First-principles data

(100) UTiO5 surface in Pbcm by r2SCAN+rVV10 → VBM depth below vacuum (semi-local functional) 8.09 eV, surface electron affinity (semilocal DFT) 6.50 eV
PbVO3Cl in Pnma, (001) surface by r2SCAN+rVV10 → VBM depth below vacuum (semi-local functional) 7.70 eV, surface electron affinity (semilocal DFT) 5.41 eV
PdO2 in P-3m1, (0001) surface by r2SCAN+rVV10 → VBM depth below vacuum (semi-local functional) 7.75 eV, surface electron affinity (semilocal DFT) 6.62 eV
(110) TlSe-type thallium indium disulfide surface by r2SCAN+rVV10 → VBM depth below vacuum (semi-local functional) 4.61 eV, surface electron affinity (semilocal DFT) 3.47 eV